DFT results

formula, space group, method, bulk modulus B0 [GPa], measured
Cd2Zn3SSe4, Cm, MACE-MPA-0 (machine-learned potential), 50, -
Mg₃LaAs₃, "R-3, no. 148", r²SCAN+rVV10, 57, -
CaLa3Si8, P-4m2, DFT (r2SCAN), 76, -
Bi₃Ca₄Sb, "P3m1, no. 156", DFT (PBEsol), 36, -
Ti₅B₂Sb, "I4/mcm, no. 140", DFT (r2SCAN), 141, -
scheelite GdLiF₄, -, r²SCAN+D4, 85, bulk modulus = 76 GPa (Birch-Murnaghan fit)
Ca5Mg2, R-3m, DFT (r2SCAN), 22, -
SnHgCu₂Te₄, "I-42m, no. 121", PET-OMAD-S (machine-learned potential), 48, -